Calculated properties

## ZnHfN2 [Pna21]
DFT (r2SCAN) results
total magnetic moment: 0.00 μB/formula unit

## LiTiO2 [Fd-3m]
DFT (r2SCAN) results
total magnetic moment: 0.00 μB/formula unit